Computed values

We ran r²SCAN+D3(BJ) on a two-dimensional (2D) nanosheet of rhombohedral Hf3SSe2Te3 (R3) (2 layers) and found that its cleavage energy is 0.3 J/m².
We ran GGA-PBEsol on orthorhombic MoP2 (molybdenum diphosphide) (Cmc21) and found that its density of states within about 0.4 eV of the Fermi level is 0.172 states/eV per atom.
When Gd2InSbO7 (Imma) is calculated with r²SCAN, the mean Bader basin volume (Gd) is 14.5 Å³, the mean Bader basin volume (In) is 11.8 Å³, the mean Bader basin volume (Sb) is 9.0 Å³ and the mean Bader basin volume (O) is 13.6 Å³.
We ran r²SCAN+rVV10 on tetragonal Ca3Cu2O4I2 (I4/mmm) and found that its exfoliation energy is 16.9 meV/Å², its exfoliation energy is 23 meV/atom and its layer ionisation energy is 6.26 eV.
When As as a dilute alloying solute in FeB-type titanium monosilicide (Pnma) is calculated with r²SCAN (remark: it replaces Si; with a chemical potential of -0.59 eV for the replaced atom), the heat of solution from its element is -0.34 eV.
We ran mBEEF on cubic TaTiW2 (Fm-3m) and found that its energy of formation is 0.0 eV per atom.
When rhombohedral Co2Ni2Ga3 (R3) is calculated with r²SCAN, the net moment is 0.4 μB per atom.
When AgInGa5 (P4/mmm) (-1.2% biaxial strain in the (110) plane) is calculated with HSEsol+SOC, the theoretical band gap is 0.0 eV.
When trigonal Mg3ZrSn4I18 (P3) is calculated with HSE, the theoretical band gap is 2.1 eV.
We ran r²SCAN on Y2Ir3CuGe4 (P-4m2) and found that its reflectance (450 nm) is 37 %, its reflectance (550 nm) is 46 %, its reflectance (633 nm) is 57 % and its reflectance (650 nm) is 60 %.
When amorphous Al2O3-SiO2 (37.4 mol% SiO2, balance Al2O3) is calculated with r²SCAN (remark: a learned potential made the glass), the static dielectric constant is 7.321.
When tetragonal CaLi2InS4 (I-42m) is calculated with PET-MAD-S 1.6 (machine-learned potential), the energy of formation is -1.3 eV per atom.